First-principles data

rhombohedral Hf<sub>2</sub>SnB in R-3m by r²SCAN -> mean interband ε″ (800–2500 nm) 24
orthorhombic ScNb<sub>3</sub>Ru<sub>4</sub> in Pmmm by r²SCAN -> mean interband ε″ (800–2500 nm) 35
hexagonal MgPdAg in P6<sub>3</sub>/mmc by r²SCAN -> mean interband ε″ (800–2500 nm) 10
cubic MgCu<sub>4</sub>Ge in F-43m by r²SCAN -> mean interband ε″ (800–2500 nm) 62
Sc5NbZn4 in P4/mmm by r²SCAN -> mean interband ε″ (800–2500 nm) 21
tetragonal RuRh<sub>4</sub>Ga<sub>5</sub> in P4/mmm by r²SCAN -> mean interband ε″ (800–2500 nm) 23
tetragonal TiTaMnFe in P4mm by r²SCAN -> mean interband ε″ (800–2500 nm) 24
orthorhombic NiAlSi in Pnma by r²SCAN -> mean interband ε″ (800–2500 nm) 16
tetragonal LaPtSiN in P4/nmm by r²SCAN -> mean interband ε″ (800–2500 nm) 12
orthorhombic HoRuB<sub>2</sub> in Pnma by r²SCAN -> mean interband ε″ (800–2500 nm) 23
rhombohedral BaBi<sub>2</sub>As<sub>2</sub> in R-3m by r2SCAN+rVV10 -> mean interband ε″ (800–2500 nm) 24
tetragonal HfPd<sub>6</sub>Au in P4/mmm by r²SCAN -> mean interband ε″ (800–2500 nm) 35
tetragonal HfTa<sub>5</sub>Mn<sub>4</sub> in P4/mmm by r²SCAN -> mean interband ε″ (800–2500 nm) 30
orthorhombic TiW<sub>4</sub>B<sub>6</sub> in Cmmm by r²SCAN -> mean interband ε″ (800–2500 nm) 54
monoclinic IrPd<sub>3</sub>B<sub>2</sub> in Pm by r²SCAN -> mean interband ε″ (800–2500 nm) 24
tetragonal TaPt<sub>5</sub>Cu<sub>2</sub> in I4/mmm by r²SCAN -> mean interband ε″ (800–2500 nm) 42
tetragonal Zr<sub>2</sub>Ru<sub>5</sub>GaSi<sub>2</sub> in P4/mbm by r²SCAN -> mean interband ε″ (800–2500 nm) 15
orthorhombic Pd<sub>6</sub>Cu<sub>5</sub>In in Cmmm by r²SCAN -> mean interband ε″ (800–2500 nm) 30
orthorhombic NbRhAs<sub>2</sub> in Pnma by r²SCAN -> mean interband ε″ (800–2500 nm) 31
orthorhombic HfTi<sub>2</sub>S in Cmcm by r²SCAN -> mean interband ε″ (800–2500 nm) 41
orthorhombic Ru<sub>5</sub>CuGa<sub>6</sub> in Immm by r²SCAN -> mean interband ε″ (800–2500 nm) 29
Zr3Ti3CoAs2 in P-62m by r²SCAN -> mean interband ε″ (800–2500 nm) 39
orthorhombic LaInAl in Immm by r²SCAN -> mean interband ε″ (800–2500 nm) 17
ScGaSi in Cmcm by r²SCAN -> mean interband ε″ (800–2500 nm) 38
monoclinic V<sub>4</sub>W<sub>2</sub>Al<sub>3</sub>C<sub>3</sub> in C2/c by r²SCAN -> mean interband ε″ (800–2500 nm) 24
ZrTaC2 in R-3m by r²SCAN -> mean interband ε″ (800–2500 nm) 14
TiCu4Al in Cmmm by r²SCAN -> mean interband ε″ (800–2500 nm) 24
Ba3Zn2Ga3 in Cmcm by r²SCAN -> mean interband ε″ (800–2500 nm) 23
orthorhombic Pd<sub>6</sub>Au<sub>5</sub>Sn in Immm by r²SCAN -> mean interband ε″ (800–2500 nm) 29
tetragonal Ba<sub>2</sub>AuGa<sub>3</sub>Al<sub>4</sub> in P-4m2 by r²SCAN -> mean interband ε″ (800–2500 nm) 29
monoclinic Zr<sub>2</sub>ZnGa in P2<sub>1</sub>/m by r²SCAN -> mean interband ε″ (800–2500 nm) 22
Ta2NiGa3 in P63/mmc by r²SCAN -> mean interband ε″ (800–2500 nm) 39